DFT results

ThPt2Si (space group Pnma) by r2SCAN meta-GGA => cell volume 302.7 Å³, number of formula units Z 4
ZrNbZn (space group I4mm) by HSE06 hybrid DFT => cell volume (6 atoms) 110.5 Å³, volume per atom 18.41 Å³
Ti3C2Al MAX phase by PET-OMat-S (machine-learned potential) => cell volume (12 atoms) 153.3 Å³
MgCd3Te4 (space group Pm-3m) by r2SCAN meta-GGA => cell volume 222.4 Å³, number of atoms in the cell 8
tetragonal ZnF2 by r²SCANh => cell volume 68.70 Å³, number of formula units Z 2, volume per atom 11.45 Å³
Ca3CdPb2 (space group P-3m1) by r2SCAN meta-GGA => cell volume 348.1 Å³, number of formula units Z 2, volume per atom 29.01 Å³
YTi2Rh3 (space group P4/mmm) by r2SCAN meta-GGA => cell volume 98.82 Å³, number of formula units Z 1
ZrTaSi (space group Pnma) by DFT (PBE) => cell volume (12 atoms) 216.6 Å³, volume per atom 18.05 Å³